Computed values

crystal, space group, case, method, result
cubic Sc3TlB, Pm-3m, -, DFT (r2SCAN), density 5.69 g/cm³; energy above competing phases 70 meV/atom; cohesive energy 4.51 eV/atom; states at Fermi level 0.78 per eV per atom
trigonal Sc2Pt3In, P-3m1, -, DFT (r2SCAN), density 12.38 g/cm³; energy above competing phases -6 meV/atom; cohesive energy 5.71 eV/atom; states at Fermi level 0.47 per eV per atom
trigonal RbHf2N3, P-3m1, -, r2SCAN+rVV10, volume 14.3 Å³ per atom
ScTiAsSe2, R3m, -, PBE+D3, density 5.23 g/cm³; states at Fermi level 0.29 per eV per atom
monoclinic Ag2HgO2, C2/c, -, r2SCAN+rVV10, shear modulus 7 GPa; Young's modulus 21 GPa
monoclinic HfNbAl6, C2/m, "(010) facet, 9.7 Å thick layer", DFT-PBE, calculated band gap 0.00 eV
tetragonal SnS2, I-42d, -, DFT (r2SCAN), volume 28.9 Å³ per atom
BaIrAs, P63/mmc, -, r2SCAN+rVV10, calculated band gap 0.00 eV